{"formula": "Na2TiS3", "sg": "C2/m", "xc": "r2SCAN+rVV10", "magnetic moment [μB/formula unit]": 0.00}
{"formula": "Au₅Fe₂Si", "sg": "Pbam", "xc": "PBEsol+SOC", "remark": "not the ground state", "magnetic moment [μB/formula unit]": 5.96}
{"formula": "MnCs₂F₂Cl₄", "sg": "I4/mmm", "xc": "HSE06", "remark": "other calculations of this phase find no net moment", "magnetic moment [μB/formula unit]": 3.00}
{"formula": "uranium diboride", "sg": "P6/mmm", "xc": "rVV10", "magnetic moment [μB/formula unit]": 0.00}
{"formula": "Mg2GeTe4", "sg": "Pnma", "xc": "r²SCAN", "magnetic moment [μB/formula unit]": 0.00}
{"formula": "InTl₂La", "sg": "P4/mmm", "xc": "r²SCAN", "magnetic moment [μB/formula unit]": 0.00}
{"formula": "Co₃Fe₂", "sg": "I4/mmm", "xc": "r²SCAN", "magnetic moment [μB/formula unit]": 11.18}
{"formula": "CrAs", "sg": "P63/mmc", "xc": "WC", "remark": "other calculations of this phase find no net moment", "magnetic moment [μB/formula unit]": 2.47}
{"formula": "AgNaSb₂O₆", "sg": "R3", "xc": "r2SCAN+rVV10", "magnetic moment [μB/formula unit]": 0.00}
{"formula": "Pt₂Zr₃LiN", "sg": "Fd3̄m", "xc": "r²SCAN", "magnetic moment [μB/formula unit]": 0.00}
{"formula": "Ga₂CuIr₂CrTi₂", "sg": "Fmm2", "xc": "PBEsol", "remark": "another spin order may be lower", "magnetic moment [μB/formula unit]": 0.85}
{"formula": "PaAuN₂", "sg": "R3̄m", "xc": "r²SCAN", "magnetic moment [μB/formula unit]": 0.00}